First-principles data

DFT-r2SCAN run on AgInTe₂ (silver indium ditelluride) in #122 finished: unit cell volume (16 atoms) = 545.6 Å³, volume per atom = 34.10 Å³